Computed values

DFT (r2SCAN) predicts that Mg3Ni2Sn3 (Cmcm) has a density of states at the Fermi energy of 0.41 per eV per atom.
DFT (r2SCAN) predicts that ScCuBeP2 (P3m1) has a real part ε1 of the complex permittivity for 633 nm light of 11 and an imaginary permittivity ε″ at 633 nm of 17.
DFT (r2SCAN) gives the neutral V_N defect in Ti3InN (Pm-3m) (N-rich) a formation enthalpy of 4.0 eV.
LC-ωPBE gives MgCd6ZnS8 (P-42m) (at 2 GPa) a computed band gap of 7.6 eV.
DFT (r2SCAN) gives the (101) surface of Sr2Zn7 (Cmcm) (remark: perhaps lowered by a distortion) a γ_surf of 0.6 J m⁻².
r2SCAN+U predicts that the (110) Sr2V3O8 surface (C2/m) (terminated by O over O and SrV) has a V magnetic moment (topmost sites, within atomic spheres) of 0.65 μB.
r2SCAN shifted to the HSE06 gap+SOC predicts that KTlCu2Br4 (I222) has an index of refraction for a-polarized light (589 nm) of 2.09, a n (E ∥ b, λ = 589 nm) of 2.11 and a n (E ∥ c, λ = 589 nm) of 2.09.
TASK gives the (100) CaTi2Ir2 surface (I4/mmm) (4.2 Å thick layer) a work function Φ of 2.6 eV.
DFT (PBEsol) gives La7YO12 (Pm) (at 3 GPa) an onset of the high-absorption region (α ≥ 10/μm) of 4.037 eV, a reflectivity R(λ = 589 nm) of 17.14 %, a refractive index at a wavelength of 589 nm of 2.413, an absorption index k at 589 nm of 0.000, a refractive index at a wavelength of 193 nm of 2.466 and an absorption index k at 193 nm of 1.202.
r2SCAN+rVV10 with HSE06 band edges gives the V_Si defect in AlSiSe3 (P-31m) (at the defect's most favorable μ limit) (remark: further charges may be stable) an energy of defect formation with the Fermi level at the gap centre of 1.70 eV.
SevenNet-l3i5+D3(BJ) (machine-learned potential) gives C16H22Br6F2P2Sn (P-1) (remark: without LO-TO splitting) a top zone-centre optical mode of 3147 cm⁻¹.
PET-MAD-S 1.6 (machine-learned potential) gives TaSnSi2CGe3 (Cm) a formation energy from the elements of 0.4 eV atom⁻¹.